First-principles data

Compound	Space group	Functional	Unit cell volume [Å³]	Number of atoms in the cell
Sc6Ni5Cu	Cmmm	r²SCAN	379.2	24